Computed values

DFT (r2SCAN) predicts that Mg₈CuAg₂ (C2/m) has an EFG Vzz (Cu) of 1.65 ×10²¹ V/m², an electric field gradient asymmetry η at the copper nucleus of 0.53, a size of the Cu NMR quadrupolar coupling CQ of 8.76 MHz, a highest Cu NQR frequency of 4.58 MHz, an EFG Vzz (Ag) of 2.65 ×10²¹ V/m² and an electric field gradient asymmetry η at the silver nucleus of 0.69. hybrid DFT (HSE06) predicts that Pb₂BrF₃ (C2/m) has a calculated VBM–CBM gap of 4.61 eV.